Computed values

orthorhombic PdPb2F6 (space group Cmce)
functional: r2SCAN
nearest-neighbour bond length d(Pd–F): 1.98 Å
nearest-neighbour bond length d(Pb–F): 2.52 Å

tetragonal V2PaCaO8 (space group I-4m2)
functional: r2SCAN
nearest-neighbour bond length d(V–O): 1.71 Å
nearest-neighbour bond length d(Pa–O): 2.23 Å
nearest-neighbour bond length d(Ca–O): 2.33 Å

cubic ScRbFr2I6 (space group Fm-3m)
functional: r2SCAN+rVV10
nearest-neighbour bond length d(Sc–I): 2.87 Å
nearest-neighbour bond length d(Rb–I): 3.38 Å
nearest-neighbour bond length d(Fr–I): 4.42 Å

LaScSb2 (space group R-3m)
functional: r2SCAN+rVV10
nearest-neighbour bond length d(Sc–Sb): 2.99 Å
nearest-neighbour bond length d(La–Sb): 3.22 Å

alpha-CsSO2F
functional: r2SCAN
nearest-neighbour bond length d(S–O): 1.47 Å
nearest-neighbour bond length d(S–F): 1.76 Å
nearest-neighbour bond length d(Cs–O): 3.11 Å

orthorhombic Ta2MnCaN4 (space group Cmcm)
functional: r2SCAN
nearest-neighbour bond length d(Mn–N): 1.91 Å
nearest-neighbour bond length d(Ta–N): 2.01 Å
nearest-neighbour bond length d(Ca–N): 2.35 Å

DySb (space group Fm-3m)
functional: r2SCAN+rVV10
nearest-neighbour bond length d(Dy–Sb): 3.08 Å

orthorhombic CaSr2Se3 (space group Immm)
functional: r2SCAN+rVV10
nearest-neighbour bond length d(Ca–Se): 3.00 Å
nearest-neighbour bond length d(Sr–Se): 3.07 Å

In2PaNbO8 (space group Cmmm)
functional: r2SCAN
nearest-neighbour bond length d(Nb–O): 1.98 Å
nearest-neighbour bond length d(Pa–O): 2.10 Å
nearest-neighbour bond length d(In–O): 2.15 Å

Hf4Cu2AsP (space group Pm)
functional: r2SCAN
nearest-neighbour bond length d(Cu–P): 2.33 Å
nearest-neighbour bond length d(Cu–As): 2.40 Å
nearest-neighbour bond length d(Hf–P): 2.67 Å
nearest-neighbour bond length d(Hf–Cu): 2.68 Å

K3Ni2AsO6 (space group C2/m)
functional: r2SCAN+U
nearest-neighbour bond length d(As–O): 1.88 Å
nearest-neighbour bond length d(Ni–O): 2.11 Å
nearest-neighbour bond length d(K–O): 2.58 Å

orthorhombic TaCr3Cu2S8 (space group Pmma)
functional: r2SCAN
nearest-neighbour bond length d(Cu–S): 2.23 Å
nearest-neighbour bond length d(Cr–S): 2.37 Å
nearest-neighbour bond length d(Ta–S): 2.44 Å

orthorhombic AuBrF (space group Imma)
functional: r2SCAN+rVV10
nearest-neighbour bond length d(Au–F): 2.00 Å
nearest-neighbour bond length d(Au–Br): 2.43 Å

monoclinic Mo2V (space group C2/m)
functional: r2SCAN
NN Mo–Mo separation: 2.64 Å
nearest-neighbour bond length d(V–Mo): 2.65 Å

orthorhombic HfCa7N6 (space group Ibam)
functional: r2SCAN
nearest-neighbour bond length d(Hf–N): 2.05 Å
nearest-neighbour bond length d(Ca–N): 2.36 Å

Y2IrAuIn4 (space group Amm2)
functional: r2SCAN
nearest-neighbour bond length d(Ir–In): 2.74 Å
nearest-neighbour bond length d(Au–In): 2.80 Å
nearest-neighbour bond length d(Y–Ir): 3.04 Å
nearest-neighbour bond length d(Y–Au): 3.05 Å